Formula & Symmetry & Method & ε1 at 633 nm & Imaginary dielectric function ε2(633 nm) \\
\hline
TiWRh₆ & P4/mmm & DFT-r2SCAN & 4.6 & 53 \\